Rb$_2$NdTbS$_4$ [P2/m]
functional: r2SCAN+rVV10
conduction-band density-of-states effective mass: 1.1 m_0
CB effective density of states at 300 K: 2.9e+19 per cm³
energy offset of the second conduction band from the first: 0.02 eV
effective mass of holes: 0.90 m_0
hole density-of-states effective mass: 1.7 m_0
hole effective density of states (Nv) at 300 K: 5.7e+19 per cm³

Cd$_2$MnS$_3$ [P6$_3$mc], in the unit cell of Cd$_2$ZnS$_3$
functional: HSE06
lowest zone-center optical phonon frequency (negative if imaginary): 25.76 1/cm

NH$_4$V$_3$O$_7$ [P$\bar{1}$]
functional: r2SCAN+U+rVV10
B$_0$: 79 GPa

KLa$_4$Te$_5$ [Immm]
functional: r2SCAN+rVV10
average Bader volume per K atom: 19.6 Å³
average Bader volume per La atom: 24.9 Å³
average Bader volume per Te atom: 45.7 Å³

MnSn2I6 [P-31m]
functional: r2SCAN+U+rVV10
electric field gradient (EFG) V$_{zz}$ at iodine nuclei: 4.91 ×10²¹ V/m²
EFG asymmetry parameter η at the I site: 0.84
magnitude of the I quadrupole coupling constant: 81.7 MHz
position of the highest-frequency peak in the iodine NQR spectrum: 22.2 MHz

Zr3Co2Ge4 [C2/m]
functional: r2SCAN
shear modulus G: 77.6 GPa
modulus of elasticity: 197 GPa
Poisson ratio (ν): 0.27
mass density: 7.66 g/cm^3
bulk modulus: 144 GPa
A^U: 0.47

In2Se3-down on In2Se3-up
functional: r2SCAN+rVV10 with HSE06 band edges
remark: unreliable, as it has next to no gap
barrier height for electrons going from In$_2$Se$_3$-up to In$_2$Se$_3$-down: 1.236 eV

ScMn$_{0.722}$Ag$_{0.278}$Ge [P$\bar{6}$2m], chemically disordered alloy
functional: r2SCAN
average sphere-integrated spin moment magnitude per Sc atom: 0.11 μ_B
average sphere-integrated spin moment magnitude per Mn atom: 3.58 μ_B